Calculated properties

We ran r²SCAN+U on monoclinic V₃SnO₈ (Cm, monoclinic) and found that its energy above the ground-state hull is 75 meV atom⁻¹, its calculated density is 4.54 g/cm^3 and its formation enthalpy with spin-orbit coupling is -2.263 eV atom⁻¹.
We ran r²SCAN+rVV10 on C4H8Br4Si (P-421c) and found that its energy above the ground-state hull is 270 meV atom⁻¹, its cohesion energy is 3.69 eV atom⁻¹ and its calculated density is 2.69 g/cm^3.